DFT results

Within DFT-r2SCAN, Sc5Rh4Si10 (space group P4/mbm, No. 127) is found to have an energy above hull of 32 meV/atom, a cohesive energy of 5.52 eV/atom, a states at Fermi level of 0.39 per eV per atom, an unenhanced Sommerfeld coefficient of 17.5 mJ/(mol K²) and a density of 4.95 g/cm³. Within harmonic phonons (r2SCAN, with PBEsol+U's Born charges), barium hypomanganate (Ba3Mn2O8) (space group R-3m, No. 166) is found to have a ratio of the lowest phonon gap's upper edge to its lower (1 if there is no gap) by r2SCAN of 1.39, a zero-point energy by r2SCAN of 59.2 meV per atom, a vibrational entropy at 298 K by r2SCAN of 341 J/(mol K) and a harmonic heat capacity at 298 K by r2SCAN of 257 J/(mol K). Within DFT-r2SCAN, La3Mg2Ag (space group P4/mmm) is found to have an energy above hull of 11 meV/atom, a cohesive energy of 3.18 eV/atom, a states at Fermi level of 0.79 per eV per atom, an unenhanced Sommerfeld coefficient of 11.22 mJ/(mol K²) and a density of 5.26 g/cm³. Ba2AuIn4Ga3 (space group P-4m2) was studied in DFT-r2SCAN, where its energy above hull equals 45 meV/atom, its cohesive energy equals 3.08 eV/atom, its states at Fermi level equals 0.36 per eV per atom, its unenhanced Sommerfeld coefficient equals 8.4 mJ/(mol K²), its density equals 7.21 g/cm³ and its formation energy with spin-orbit coupling equals -0.524 eV/atom.